Simulation summary

At the DFT-PBE level, PrMnO2S (P4/mmm) shows a cell volume (5 atoms) of 72.35 Å³.